Calculated properties

tetragonal Pd4Se (palladium selenide) (space group #114) by PET-OMat-S (machine-learned potential) → unit cell volume 161.6 Å³, number of formula units Z 2
HgZnSSe (space group R3m) by DFT-PBEsol → unit cell volume (hexagonal axes) 286.5 Å³, number of formula units Z 3